Calculated properties

ZnAs2 (P21/c)
functional: r²SCANh
unit-cell volume: 556.8 Å³
number of formula units Z: 8